Simulation summary

1. Sc2Pd4GaGe [P4/mmm]: r²SCAN shear elastic modulus 26.7 GPa, E 75 GPa
2. Al4 Pt1 Si1 [P4/mmm]: HSE DOS within ~0.2 eV of EF 0.166 states/eV per atom, G_VRH 59.94 GPa, VRH Young's modulus 152.9 GPa, second-order elastic constant C11 194.5 GPa, second-order elastic constant C12 70.97 GPa, second-order elastic constant C13 81.33 GPa
3. Cu6 Ta7 [R-3m], +1% biaxial strain parallel to (0001): r²SCAN perpendicular strain ε⊥ along the (0001) normal -0.735 %
4. In2 Se6 Zn3 [R3]: r2SCAN+rVV10 phonon free energy Fph(50 K) 26 meV/atom, phonon free energy Fph(100 K) 20 meV/atom, phonon free energy Fph(200 K) -3 meV/atom, phonon free energy Fph(298 K) -37 meV/atom, phonon free energy Fph(600 K) -186 meV/atom, phonon free energy Fph(1000 K) -444 meV/atom
5. Ga1 Ir1 Ni1 Sc1 [I-4m2]: r²SCAN ⟨V_Bader⟩(Sc) 9.3 Å³, ⟨V_Bader⟩(Ni) 13.6 Å³, ⟨V_Bader⟩(Ir) 21.8 Å³, ⟨V_Bader⟩(Ga) 13.0 Å³
6. ZrTiN [Cmmm]: HSE atomic volume 14.0 Å³ per atom
7. Co1 Rh2 Sc4 Zn1 [R-3m]: r²SCAN shear elastic modulus 50.9 GPa, E 133 GPa, Poisson's coefficient ν 0.31, crystallographic density Dx 6.30 g/cm3, B 116 GPa, A^U 0.01
8. Ge1 Pr5 Si2 [I4/mcm]: r²SCAN atomic volume 27.6 Å³ per atom
9. Cu3Au-type Pt3Zn: PBEsol + spin-orbit coupling λep 0.60, relative contribution of the three lowest phonon branches to λ 40 %, SC transition temperature (Tc) 2.0 K, anisotropic Tc 2.2 K, McMillan Tc 2.2 K, Tc^AD 2.3 K
10. BaPdH2Cl8 [P-1]: r2SCAN+rVV10 unsigned quadrupole coupling constant (QCC) of H 0.119 MHz, highest pure quadrupole resonance frequency of hydrogen 0.090 MHz
11. O7 S2 Ti3 Y2 [Cmc21]: r²SCAN shear elastic modulus 53 GPa, E 136 GPa
12. Ga5 Rh3 [P-1], (001) facet, outermost layer a half layer of Ga, subsurface Rh: r²SCAN work function φ 4.30 eV
13. Ta2MnPd9 [I4/mmm], I4/mmm order with 67% unlike pairs: GGA-PBEsol (remark: not the ground state) relative energy vs. P4/mmm ordering 8.421 meV/atom, VRH Poisson's ratio 0.300, longitudinal acoustic velocity (polycrystalline average) 5.232 km s⁻¹, polycrystalline shear wave velocity 2.794 km s⁻¹, θD from the mean sound velocity 378.6 K
14. Heusler PrCu2In: r²SCAN closest Cu–In contact distance 2.93 Å, closest Pr–Cu contact distance 2.93 Å
15. anatase titanium dioxide, interstitial boron (B(i)) diffusion, triply positive: HSE Em (3D) 1.02 eV
16. Y4NiCu3 [P4/mmm]: HSE theoretical VBM–CBM gap 0.00 eV
17. NiAs-type CoSb [P63/mmc]: PET-OMAD-S (machine-learned potential) G_VRH 69.10 GPa, VRH Young's modulus 177.3 GPa, second-order elastic constant C11 207.5 GPa, second-order elastic constant C12 107.3 GPa, second-order elastic constant C13 92.10 GPa, second-order elastic constant C33 229.3 GPa
18. zinc tantalate (ZnTa2O6) [Imm2]: r2SCAN + spin-orbit coupling valence-band spin splitting 3 meV, spin splitting ΔCB 18 meV, spin-splitting coefficient αCB 0.29 eV Å
19. Au1 Cs2 H5 [I4mm]: HSE theoretical VBM–CBM gap 2.29 eV
20. I4/m Hf5Te4(100) on Pmc21 AlInN2(100) [wurtzite (11-20)]: r2SCAN+rVV10 (remark: this method failed a lab check: work of separation) work of interfacial separation 0.679 J m-2
21. Sc2FeRhGa4 [Amm2]: r²SCAN atomic volume 16.3 Å³ per atom
22. KCdSnBr5 [C2/c]: r2SCAN+rVV10 average QTAIM charge of K 0.87 e, average QTAIM charge of Cd 1.03 e, average QTAIM charge of Sn 1.21 e, average QTAIM charge of Br -0.62 e
23. Cr1 H6 K1 Rb2 [Fm-3m]: r²SCAN antiferromagnetic-to-paramagnetic transition temperature 0.71 K, molecular-field ordering temperature 1.8 K, paramagnetic Curie temperature θp -7.5 K, bandwidth of spin-wave excitations 0.80 meV
24. C6H5AgN2S [P212121]: r2SCAN+rVV10 ⟨V_Bader⟩(Ag) 22.6 Å³, ⟨V_Bader⟩(C) 11.0 Å³, ⟨V_Bader⟩(N) 17.8 Å³, ⟨V_Bader⟩(H) 6.6 Å³, ⟨V_Bader⟩(S) 25.6 Å³
25. NiRe2O8 [C2/m]: r2SCAN+U+rVV10 local magnetic moment on Ni 1.72 μ_B
26. Co2 Cu1 Ni3 [P-3m1]: SOGGA DOS within ~0.4 eV of EF 1.254 states/eV per atom, spin polarization ratio near the Fermi energy -64.34 %, largest local spin magnetic moment μ_spin 1.683 μ_B
27. H6 In1 Rb3 [Cmc21]: HSE theoretical VBM–CBM gap 3.78 eV
28. Pb3 Se4 Sn1 [R-3m]: GGA-PBEsol lowest Γ-point phonon frequency excluding acoustic modes (imaginary reported as negative) 40.21 cm^-1
29. C4 Sc1 Ta4 [I4/m]: r²SCAN unscreened Drude ħω_p 4.12 eV, minimum principal-axis bare plasma energy ħω_p,min 3.13 eV, lowest plasmon frequency 21.54 eV, absorptance averaged over the solar spectrum in the opaque limit 43 %, daylight transmittance of a 10 nm film 23 %, spectral width of the indefinite-permittivity range 0.00 eV
30. Fe1 O6 Sb1 Sn1 [P42nm], temp. 600 K: r2SCAN+U upper cut-off frequency enclosing 50% of the integrated spectral thermal conductivity κ(ω) for 100 nm grains 108 cm^-1, upper cut-off frequency enclosing 90% of the integrated spectral thermal conductivity κ(ω) for 100 nm grains 257 cm^-1
31. S4 Sn1 Th1 Tl2 [P2/m]: HSE theoretical direct gap Eg^dir 1.71 eV, theoretical Eg^SOC 1.21 eV, theoretical SOC-corrected minimum direct gap 1.55 eV
32. Ag1 As1 In2 S2 [I-4m2], hole carriers: HSE06 + spin-orbit coupling thermopower at 300 K for a doping level of 1e+18 cm⁻³ 496 μV K⁻¹, thermopower at 300 K for a doping level of 1e+19 cm⁻³ 307 μV K⁻¹, thermopower at 300 K for a doping level of 1e+20 cm⁻³ 144 μV K⁻¹, thermopower at 300 K for a doping level of 1e+21 cm⁻³ 49 μV K⁻¹